Simulation summary

Task: estimate the r²SCAN+U result for Sr5Ti5O13 [#2].
Answer: modulus of rigidity 72.5 GPa, Young's modulus of elasticity 184 GPa, Poisson ratio (ν) 0.27, density 4.85 g/cm3, modulus of hydrostatic compression 131 GPa and universal anisotropic index 0.21